r2SCAN+rVV10 gives TiNbOx glass (Ti:Nb = 92:8) (remark: a learned potential made the glass) a specific heat capacity in the harmonic approximation at 100 K of 0.234 J/(g K), a specific heat capacity in the harmonic approximation at 150 K of 0.382 J/(g K), a specific heat capacity in the harmonic approximation at 200 K of 0.500 J/(g K), a specific heat capacity in the harmonic approximation at 250 K of 0.590 J/(g K), a specific heat capacity in the harmonic approximation at 300 K of 0.656 J/(g K) and a specific heat capacity in the harmonic approximation at 400 K of 0.742 J/(g K).
r2SCAN+rVV10 predicts that rhombohedral Y8SiTe3Se3 (R-3m) has a bulk modulus B_0 of 65 GPa.